Calculated properties

| Crystal | Space group | Theory | Normalized volume derivative of the magnetic moment, (V/M)(dM/dV) | Bulk modulus (K) [GPa] |
|---|---|---|---|---|
| Fe2CoPt2 | C2/m | r²SCAN | 0.42 | 206 |
| V4InGeN2 | P-6m2 | r²SCAN | 3.21 | 142 |